First-principles data

When MgScCu2 (Fm-3m) is calculated with r2SCAN meta-GGA, the cell volume V is 256.2 Å³ and the number of formula units Z is 4.
We ran r2SCAN meta-GGA on Mg3Pt2Ga4 (C2/m) and found that its cell volume (18 atoms) is 301.1 Å³.
When MnBr2 (P-3m1) is calculated with optB88-vdW, the cell volume V (3 atoms) is 79.89 Å³.
When Cs2Tl2Al3F13 (P4mm) is calculated with r2SCAN meta-GGA, the volume of the unit cell (20 atoms) is 306.4 Å³ and the volume per atom is 15.32 Å³.
When FeNi5 (P-62m) is calculated with HSE06 hybrid DFT, the unit cell volume (Z = 1) is 67.91 Å³.
When CePd2Sn2 (P21/m) is calculated with r2SCAN meta-GGA, the unit cell volume is 224.9 Å³, the number of atoms in the cell is 10 and the volume per atom is 22.49 Å³.
When face-centered cubic Hf is calculated with GGA-PBE, the cell volume is 90.18 Å³ and the number of atoms in the cell is 4.
We ran r2SCAN meta-GGA on YAlGa2N4 (I-4) and found that its unit-cell volume (16 atoms) is 201.9 Å³.
We ran r²SCAN+SOC on Ag2GeS3 (Cmc21) and found that its unit cell volume is 536.2 Å³ and its number of formula units Z is 4.
When defect pyrochlore CsW2O6 is calculated with GGA-PBE, the conventional cell volume is 1133 Å³ and the number of atoms in the cell is 72.
When LiLu(NO3)4 (I-4) is calculated with HSE06 hybrid DFT, the unit cell volume is 1029 Å³ and the number of atoms in the cell is 36.
When rock-salt NbN is calculated with PW91, the unit cell volume (Z = 4) is 86.54 Å³ and the volume per atom is 10.82 Å³.